{"formula": "InSb3SeSTe4", "sg": "Pm, #6", "xc": "r2SCAN+D3(BJ)", "cell volume (Z = 1) [Å³]": 301.8}
{"formula": "MgN6", "sg": "Fddd, #70", "xc": "DFT (PBEsol)", "remark": "doubtful: it relaxed to a cell whose proportions differ from the given one's by over 8%", "volume of the unit cell [Å³]": 985.0, "number of atoms in the cell": 56}
{"formula": "Li2Co(CO3)2·4H2O", "sg": "C2/c, #15", "xc": "r2SCAN+U+rVV10", "unit cell volume [Å³]": 759.0, "number of formula units Z": 4}
{"formula": "Cs2Zn3S4", "sg": "Ibam, #72", "xc": "DFT (r2SCAN)", "cell volume V (Z = 4) [Å³]": 926.6, "volume per atom [Å³]": 25.74}
{"formula": "CrMo2Au12", "sg": "I4/m", "xc": "PET-OMat-S (machine-learned potential)", "cell volume [Å³]": 520.1, "number of atoms in the cell": 30}
{"formula": "FeCo5", "sg": "Cm, #8", "xc": "DFT (PBEsol)", "conventional cell volume [Å³]": 125.7, "number of atoms in the cell": 12, "volume per atom [Å³]": 10.47}
{"formula": "Sc2HfZrRh12", "sg": "I4/mmm, #139", "xc": "DFT (PBEsol)", "volume of the conventional unit cell (32 atoms) [Å³]": 470.1}
{"formula": "LaCuSb2O7Cl", "sg": "P4/mmm, #123", "xc": "DFT (PBEsol)", "cell volume [Å³]": 177.5, "number of atoms in the cell": 12, "volume per atom [Å³]": 14.80}
{"formula": "Mg2SnF6", "sg": "P-31m", "xc": "DFT (r2SCAN)", "unit cell volume [Å³]": 121.9, "number of atoms in the cell": 9}
{"formula": "RbCoCl3", "sg": "P63/mmc, #194", "xc": "r2SCAN+U+rVV10", "cell volume V (10 atoms) [Å³]": 247.6, "volume per atom [Å³]": 24.76}
{"formula": "NbN", "sg": "Cm, #8", "xc": "DFT (r2SCAN)", "conventional cell volume (8 atoms) [Å³]": 95.58, "volume per atom [Å³]": 11.95}
{"formula": "Mn3Fe2Co2", "sg": "R-3m", "xc": "DFT (PBEsol)", "cell volume (hexagonal axes) [Å³]": 211.3, "number of atoms in the cell": 21, "volume per atom [Å³]": 10.06}
{"formula": "Ti6TlBi", "sg": "Pm-3, #200", "xc": "DFT (PBEsol)", "volume of the conventional unit cell (Z = 1) [Å³]": 142.0}
{"formula": "SrMn2P2", "sg": "P-3m1", "xc": "DFT (PBEsol)", "unit cell volume [Å³]": 86.92, "number of formula units Z": 1}
{"formula": "CsVTeO6", "sg": "Imma, #74", "xc": "r2SCAN+U", "cell volume V (Z = 4) [Å³]": 504.7}
{"formula": "ordered Mg0.2Zn0.8Se", "sg": "I4/mmm, #139", "xc": "DFT (PBEsol)", "unit cell volume (20 atoms) [Å³]": 374.5}